DFT results

crystal  space group  method  DOS within ~0.4 eV of EF [states/eV per atom]
Re2CoSn3  Cmmm  DFT-HSE06  0.406